Calculated properties

RbKZn2Sb2 [P-3m1] by PBEsol -> lowest zone-center optical phonon frequency (negative if imaginary) 34.85 cm^-1, Tr(κL)/3 at 300 K 2.276 W/(m K), lattice contribution to the thermal conductivity normal to the c axis at 300 K 3.035 W/(m K), c-axis lattice thermal conductivity at 300 K 0.759 W/(m K), mean κ_lat of the monoisotopic crystal at T = 300 K 2.317 W/(m K)
BaAg₂SeTe [P3m1, no. 156] by PET-OMAD-S (machine-learned potential) -> lowest zone-center optical phonon frequency (negative if imaginary) 36.34 cm^-1
La₂PdCuGe₂ [P-6m2, no. 187], under uniaxial strain of +0.8% in the [1-100] direction by PBEsol -> lowest zone-center optical phonon frequency (negative if imaginary) 19.94 cm^-1
Y6P3TeS2 [C2/m], +1.12% shear strain between [100] and [010] by PET-OMAD-S (machine-learned potential) -> lowest zone-center optical phonon frequency (negative if imaginary) 96.94 cm^-1